Simulation summary

monoclinic AgO6PuSr2 (C2/m) by r2SCAN+U -> average Ag Bader charge 0.78 e, average Sr Bader charge 1.65 e, average Pu Bader charge 2.66 e, average O Bader charge -1.12 e
Au2MnSn (P4/mmm) by r²SCAN -> ε_2 at 0.5 eV excluding the intraband (Drude) term 51, ε_2 at 0.75 eV excluding the intraband (Drude) term 54, ε_2 at 1 eV excluding the intraband (Drude) term 44, ε_2 at 1.25 eV excluding the intraband (Drude) term 38, ε_2 at 1.5 eV excluding the intraband (Drude) term 41, ε_2 at 2 eV excluding the intraband (Drude) term 24